With PBEsol, we obtain for SrCdTl2 (P4/mmm) a conventional cell volume of 112.0 Å³ and a number of formula units Z of 1.